Computed values

With r2SCAN+rVV10, we obtain for Cd4 S1 Se1 Te2 (I-42m, no. 121) (at 300 K) a lattice thermal conductivity along the a axis of 3.4 W/m·K, a κL along b of 3.4 W/m·K and a phonon thermal conductivity parallel to c of 3.0 W/m·K.

With r2SCAN+U, we obtain for lanthanum nickel tin oxide (La2NiSnO6) (P2_1/c, no. 14) (at 600 K) a phononic part of the thermal conductivity of 2.4 W/m·K, a κL (isotopically pure) of 2.4 W/m·K, a lattice thermal conductivity at a grain size of 100 nm of 2.0 W/m·K, a thermal diffusivity α (lattice only) of 0.81 mm²/s, a volumetric specific heat at constant volume of 3.02 MJ/(m³ K) and an anharmonic phonon linewidth as a percentage of phonon frequency (weighted by heat capacity) of 5.9.